Cs3Rb3Zn2O5 in Cm, no. 8
functional: r2SCAN shifted to the HSE06 gap
n at 589 nm along the indicatrix axis 33° from the crystallographic c axis: 1.80
refractive index nb at 589 nm: 1.87
refractive index n at 38° from [100] (λ = 589 nm): 1.88